DFT results

r²SCAN+U+rVV10 run on Cr3SeI7 (space group P3m1) finished: ⟨q_Bader⟩(Cr) = 1.24 e, ⟨q_Bader⟩(Se) = -0.71 e, ⟨q_Bader⟩(I) = -0.43 e
r²SCAN+rVV10 run on PdTe2 (space group Pnma) finished: ⟨q_Bader⟩(Pd) = -0.17 e, ⟨q_Bader⟩(Te) = 0.09 e
r2SCAN meta-GGA run on CoCu (space group R-3m) finished: ⟨q_Bader⟩(Co) = 0.03 e, ⟨q_Bader⟩(Cu) = -0.03 e
r2SCAN meta-GGA run on Mg2Ni2Ge (space group Immm) finished: ⟨q_Bader⟩(Mg) = 1.58 e, ⟨q_Bader⟩(Ni) = -1.21 e, ⟨q_Bader⟩(Ge) = -0.73 e
r2SCAN meta-GGA run on AgTi2Hf (space group P4/mmm) finished: ⟨q_Bader⟩(Ti) = 0.65 e, ⟨q_Bader⟩(Ag) = -1.10 e
r2SCAN meta-GGA run on Ni2LaSi2 (space group P4/nmm) finished: ⟨q_Bader⟩(La) = 1.52 e, ⟨q_Bader⟩(Ni) = -0.63 e, ⟨q_Bader⟩(Si) = -0.13 e
r²SCAN+rVV10 run on AgCs5I4 (space group I4/mmm) finished: ⟨q_Bader⟩(Cs) = 0.80 e, ⟨q_Bader⟩(Ag) = -0.73 e, ⟨q_Bader⟩(I) = -0.82 e
r2SCAN meta-GGA run on Mg6IrAg2 (space group P-3m1) finished: ⟨q_Bader⟩(Mg) = 1.37 e, ⟨q_Bader⟩(Ir) = -2.84 e, ⟨q_Bader⟩(Ag) = -2.69 e
r2SCAN meta-GGA run on La3Au3Al (space group C2/m) finished: ⟨q_Bader⟩(La) = 1.45 e, ⟨q_Bader⟩(Au) = -1.80 e, ⟨q_Bader⟩(Al) = 1.04 e
r2SCAN meta-GGA run on CuSe3Br (space group Pmna) finished: ⟨q_Bader⟩(Cu) = 0.50 e, ⟨q_Bader⟩(Se) = 0.02 e, ⟨q_Bader⟩(Br) = -0.58 e
r2SCAN meta-GGA run on Sn3Ga13 (space group Amm2) finished: ⟨q_Bader⟩(Ga) = -0.02 e, ⟨q_Bader⟩(Sn) = 0.09 e
r2SCAN meta-GGA run on MoBiO4Cl (space group C2/m) finished: ⟨q_Bader⟩(Bi) = 2.07 e, ⟨q_Bader⟩(Mo) = 2.76 e, ⟨q_Bader⟩(O) = -1.05 e, ⟨q_Bader⟩(Cl) = -0.62 e
r2SCAN meta-GGA run on Mn2Te3 (space group P6_3/mcm) finished: ⟨q_Bader⟩(Mn) = 0.92 e, ⟨q_Bader⟩(Te) = -0.62 e
r2SCAN meta-GGA run on Pd6CuZn2 (space group P42/mnm) finished: ⟨q_Bader⟩(Pd) = -0.23 e, ⟨q_Bader⟩(Cu) = 0.25 e, ⟨q_Bader⟩(Zn) = 0.55 e
r2SCAN meta-GGA run on CuPd3As (space group P2_1/m) finished: ⟨q_Bader⟩(Pd) = -0.12 e, ⟨q_Bader⟩(Cu) = 0.22 e, ⟨q_Bader⟩(As) = 0.13 e
r2SCAN meta-GGA run on CuPd2Ba2 (space group Immm) finished: ⟨q_Bader⟩(Ba) = 1.14 e, ⟨q_Bader⟩(Pd) = -0.95 e, ⟨q_Bader⟩(Cu) = -0.38 e